1. W3Ge2Si4 (C2/m): DFT-LDA volume of the conventional unit cell (18 atoms) 245.7 Å³
2. Y2BeSi3 (P6/mmm): r2SCAN meta-GGA volume of the conventional unit cell (Z = 2) 216.1 Å³
3. Zr3Mn2Cu (P4/mmm): r2SCAN meta-GGA volume of the conventional unit cell (Z = 1) 111.1 Å³, volume per atom 18.51 Å³
4. Cr2SnO5 (Cc): r2SCAN+U+rVV10 volume of the conventional unit cell 345.0 Å³, number of atoms in the cell 32
5. Sr2ScO3F (P4/nmm): r2SCAN meta-GGA volume of the conventional unit cell 212.1 Å³, number of atoms in the cell 14
6. Nb2WCrN4 (Amm2): GGA-PBEsol volume of the conventional unit cell (Z = 2) 158.6 Å³
7. Pd2IBrCl2 (Pc): r2SCAN meta-GGA volume of the conventional unit cell 325.8 Å³, number of formula units Z 2
8. LaY3Sc4Pt8 (I4/mmm): r2SCAN meta-GGA volume of the conventional unit cell (Z = 2) 634.5 Å³
9. AgAlS2 (R-3m): r2SCAN+rVV10 volume of the conventional unit cell (hexagonal axes, Z = 3) 232.8 Å³
10. BaGe2Se5 (Fd-3m): r2SCAN+rVV10 volume of the conventional unit cell (Z = 16) 3828 Å³, volume per atom 29.91 Å³
11. V6Cr5Ru (Immm): r2SCAN meta-GGA volume of the conventional unit cell (24 atoms) 307.9 Å³
12. Cu2ZnCl4 (I-42m): r2SCAN meta-GGA volume of the conventional unit cell 303.0 Å³, number of formula units Z 2
13. W4Cu3 (P6/mmm): PET-MAD-S 1.6 (machine-learned potential) volume of the conventional unit cell 97.58 Å³, number of formula units Z 1
14. Ti4PdPt3Si4 (P-43m): PET-OMAD-S (machine-learned potential) volume of the conventional unit cell 198.5 Å³, number of formula units Z 1
15. CsCuTcBr6 (P312): r2SCAN+rVV10 volume of the conventional unit cell 310.7 Å³, number of atoms in the cell 9
16. Ga4Br7 (R-3m): DFT-LDA volume of the conventional unit cell (hexagonal axes) 1890 Å³, number of atoms in the cell 66
17. GaAl14Si (Amm2): r2SCAN meta-GGA volume of the conventional unit cell (32 atoms) 507.8 Å³
18. PtCo2Ir2Al5 (Cm): MACE-MPA-0 (machine-learned potential) (remark: doubtful) volume of the conventional unit cell 263.7 Å³, number of formula units Z 2
19. B2 RhAl: PET-OMat-S (machine-learned potential) volume of the conventional unit cell 27.01 Å³, number of formula units Z 1
20. Ba2VF8 (C2/m): r2SCAN+U volume of the conventional unit cell (Z = 2) 339.9 Å³
21. MgHg2Zn2Te5 (F222): PET-OMat-S (machine-learned potential) volume of the conventional unit cell (40 atoms) 1336 Å³, volume per atom 33.39 Å³
22. Sr5O3 (Cmcm): r2SCAN meta-GGA volume of the conventional unit cell 4363 Å³, number of atoms in the cell 160
23. PbVCrO4 (Pnma): PBE+U volume of the conventional unit cell 335.2 Å³, number of atoms in the cell 28
24. Sc5In4Ge (P4/mmm): r2SCAN meta-GGA volume of the conventional unit cell (10 atoms) 216.5 Å³